compound	method	remark	Kubo-Greenwood resistivity at 300 K [μΩ cm]
a-Cu$_{25}$Nb$_{18.8}$Ni$_{18.8}$Ti$_{18.8}$Zr$_{18.8}$	r2SCAN	a learned potential made the glass	162
a-Mo$_{74}$Si$_{26}$	r2SCAN	a learned potential made the glass	153